ErTbGeBr2 (P3m1) by r2SCAN+rVV10 => valence-band hole effective mass within the ab plane 0.71 m_0, hole effective mass along the c axis 16 m_0
Ga2AgCuSc4 (R-3m) by r²SCAN => density of electronic states at εF 0.53 per eV per atom
ULiK2Br6 (Fm-3m) by r2SCAN+U => hole effective density of states (Nv) at 300 K 1.4e+21 per cm³, energy separation to the next valence band of the same spin 0.00 eV, separation of the valence-band edges of the two spin channels 2.40 eV
InCdSbTe (R3m) by r2SCAN + SOC (remark: The undoped crystal's own electrons and holes change the coefficient by 10 μV/K or more up to 10¹⁸ per cm³ at 600 K and up to 10¹⁹ at 900 K, and the second set's often at heavier doping and lower temperature too. Those values, of which some even have their sign reversed, hang on the gap, and on giving electrons and holes the same relaxation time. r2SCAN usually makes a gap too narrow. HSE06 gives these bands a gap of 0.55 eV) => relaxation-time-normalized electrical conductivity of the undoped crystal parallel to the a axis at 300 K 0.0017 ×10¹⁸ per Ω m s, relaxation-time-normalized electrical conductivity of the undoped crystal parallel to the a axis at 600 K 0.11 ×10¹⁸ per Ω m s, relaxation-time-normalized electrical conductivity of the undoped crystal parallel to the a axis at 900 K 0.52 ×10¹⁸ per Ω m s, undoped conductivity σ along lattice vector c divided by scattering time τ at 300 K 0.00099 ×10¹⁸ per Ω m s, undoped conductivity σ along lattice vector c divided by scattering time τ at 600 K 0.064 ×10¹⁸ per Ω m s, undoped conductivity σ along lattice vector c divided by scattering time τ at 900 K 0.31 ×10¹⁸ per Ω m s
Fe2V2C3 (C2/m) by r²SCAN => crystal density 6.29 g/cm³, formation energy with respect to competing phases 167 meV atom⁻¹, atomization energy per atom 6.11 eV atom⁻¹, DOS at the Fermi level 0.34 per eV per atom
InPdPt2 (P4/mmm) by PBEsol + SOC => unscreened plasma frequency 4.0 eV, square root of the mean-square Fermi velocity 0.36 ×10⁶ m/s, spin-summed Fermi-level DOS 0.78 per eV per atom, EPC constant λ 0.32, transport electron-phonon coupling constant 0.34, energy below which phonons contribute 50% of the transport coupling constant λtr 11 meV
SnSrS3 (Pnma) by r²SCAN => electron polaron coupling constant α 1.42, polaron binding energy for electrons 47 meV, e⁻ polaron eff. mass 0.82 m_0
Mg3Y2La3(013) surface (Immm), outermost layer Mg, subsurface Mg and Mg by r²SCAN => vacuum work function 3.40 eV
Ag2InGaS4 (I-4), Cr on Ga's site by HSE06 => (+/0) thermodynamic transition level above the valence band edge 0.37 eV, (+/0) thermodynamic transition level below the conduction band edge 1.46 eV, (0/-) thermodynamic transition level above the valence band edge 1.39 eV, (0/-) thermodynamic transition level below the conduction band edge 0.44 eV
SnCrCuS4 (Imma) by r²SCAN => Sn 5p orbital occupancy per atom 2.0, S 3p orbital occupancy per atom 4.7, sulfur 3p band centre (filled states only, valence band top at zero) -3.40 eV
monoclinic bismuth titanate by r²SCAN => average Bi Bader charge 2.00 e, average Ti Bader charge 2.31 e, average O Bader charge -1.24 e
melt-quenched amorphous Se-Ge-Sb (25 at.% Ge and 25 at.% Sb, balance Se) by r2SCAN+rVV10 (remark: a learned potential made the glass; its conductivities tend to be high) => κ_min (Cahill-Pohl, 300 K) 0.31 W m⁻¹ K⁻¹, high-temperature limit of the Cahill-Pohl minimum thermal conductivity 0.32 W m⁻¹ K⁻¹, longitudinal sound velocity 2.56 km s⁻¹, transverse elastic wave velocity 1.41 km s⁻¹
Ni6O7 (P-1) by r2SCAN+U => elastic stiffness constant C45 -3.6 GPa, elastic stiffness constant C46 -7.6 GPa, elastic stiffness constant C56 2.5 GPa
Ga2AgSr3 (Cmmm) by r²SCAN (remark: metallic, and in good metals electrons carry most of the heat) => Pugh ratio (K/G) 1.99, longitudinal wave velocity 3.36 km s⁻¹, transverse acoustic velocity 1.84 km s⁻¹, average sound speed v_avg 2.06 km s⁻¹, Debye temperature 198 K, minimum lattice thermal conductivity 0.41 W m⁻¹ K⁻¹
CaNaClBr2 (Cmcm) by GGA-PBEsol => electron effective mass m* 0.34 m_0
ScNiAg2F7 (Imm2) by r2SCAN+U and HSE06 => frequency of the strongest IR mode 484 1/cm, band strength A of the most intense IR absorption 553 km/mol, IR intensity summed over all modes 3104 km/mol, frequency of the highest polar LO mode 593 1/cm
ordered In0.2Ga0.8P0.2As0.8 (R3m), at 1 GPa by PET-OMat-S+D3(BJ) (machine-learned potential) => wavenumber of the lowest-lying optical phonon at the Brillouin zone centre (negative if imaginary) 31.21 1/cm
Cd5S2SeTe2 (I-4m2) by GGA-PBEsol => wavenumber of the lowest-lying optical phonon at the Brillouin zone centre (negative if imaginary) 27.65 1/cm, lattice thermal conductivity at 300 K, averaged over x, y and z 3.717 W m⁻¹ K⁻¹, 300 K lattice thermal conductivity (LTC) transverse to the c axis 4.269 W m⁻¹ K⁻¹, orientation-averaged phonon thermal conductivity at 300 K for isotopically pure material 3.776 W m⁻¹ K⁻¹
In2Au4AgBa (R-3m) by r²SCAN => In-site Vzz 5.69 ×10²¹ V/m², EFG asymmetry parameter η at the In site 0.00, abs(CQ) for In 106 MHz, max. NQR freq. (In) 17.7 MHz
KCuZrS3 (Cmcm) by r²SCAN => crystal density 3.71 g/cm³, atomization energy per atom 4.71 eV atom⁻¹
ZrW2(100) [Fd-3m] on CaHBr(001) [P4/nmm] by r2SCAN+rVV10 => smallest cross-interface atomic separation 2.77 Å, interfacial dipole energy 1.25 eV
ordered Ga0.8Al0.2P0.4As0.6 (R3m), +3% biaxial strain in the (0001) plane, other dimensions held by HSE06 => theoretical E_gap 1.39 eV
Ba8As3PCl4 (R-3m) by HSE06 => theoretical E_gap 1.72 eV
AuCo3 (P-3) by r²SCAN => volume per atom 12.6 Å3/atom
HfCo2Si2 (I4/mmm), -1% biaxial strain in the (110) plane by HISS => theoretical E_gap 0.00 eV
BiOCl(001) [P4/nmm] on Ba2ZrO4(001) [I4/mmm] by r2SCAN+rVV10 => W_sep 0.28 J m-2, smallest cross-interface atomic separation 3.24 Å, interfacial dipole energy 0.23 eV
ZnCuIrLa (R3m) by r²SCAN => unscreened Drude plasma energy 4.22 eV, lowest unscreened intraband plasma energy over electric-field directions 3.30 eV, lowest plasmon frequency 12.41 eV, plasmonic figure of merit −ε′/ε″ at 633 nm 0.26, solar absorptance of an opaque sample 41 %, luminous transmittance of a 10 nm thick film 26 %
Co2Ti2Mg (P4/mbm) by r2SCAN + SOC => magnetocrystalline anisotropy constant 0.18 MJ/m³, magnetocrystalline anisotropy (MCA) 0.040 meV per magnetic atom
ordered GaAs0.8Sb0.2 (R3m) by HISS+SOC => theoretical min. direct gap 0.617 eV, hole effective mass mh* harmonically averaged over directions 0.162 m_0
BiAuNa2 (Cmcm), n-type conduction by HSE06 + SOC => thermoelectric power (TEP) at 300 K with doping of 1e+18 per cubic centimetre -422 μV K⁻¹, thermoelectric power (TEP) at 300 K with doping of 1e+19 per cubic centimetre -228 μV K⁻¹, thermoelectric power (TEP) at 300 K with doping of 1e+20 per cubic centimetre -72 μV K⁻¹, thermoelectric power (TEP) at 300 K with doping of 1e+21 per cubic centimetre -29 μV K⁻¹
FrAmW2O8 (P-1) by r2SCAN+U => O 2p orbital occupancy per atom 4.8, oxygen 2p band centre (filled states only, valence band top at zero) -3.75 eV
VTa (Cmmm) by r2SCAN+D3(BJ)-ATM => volume per atom 15.7 Å3/atom